Computed values

[r2SCAN] GeSiSn (space group C2/m): shortest distance from Sn to its first shell of neighbours = 2.606 Å, longest distance from Sn to its first shell of neighbours = 2.818 Å